First-principles data

[r2SCAN meta-GGA] La2MnFeO6 (P-1, #2): mean Mn spin magnetic moment including the spin polarization it induces = 3.14 μ_B, mean Fe spin magnetic moment including the spin polarization it induces = 3.84 μ_B
[r2SCAN meta-GGA] chalcopyrite CaGeN2: electron–LO-phonon coupling constant α_e = 1.05, electron polaron stabilization energy = 68 meV, polaronic electron mass = 0.39 mₑ, hole Fröhlich coupling constant = 1.83, h⁺ polaron binding energy = 124 meV, h⁺ polaron eff. mass = 1.5 mₑ
[r²SCAN+rVV10] Au3SbTe (R3m, #160): Re(ε) at 633 nm = 22, Im(ε) at 633 nm = 12
[r2SCAN meta-GGA] SrMgAgZn (R3m, #160) (remark: metallic, and in good metals electrons carry most of the heat): electronic thermal conductivity κ_e at 300 K estimated using the Wiedemann-Franz law = 49 W/mK, bulk-to-shear modulus ratio = 2.14, compressional wave velocity = 3.59 km s⁻¹, transverse acoustic velocity = 1.93 km s⁻¹, Debye velocity = 2.15 km s⁻¹, Debye temperature T_D = 216 K, minimum phonon thermal conductivity = 0.47 W/mK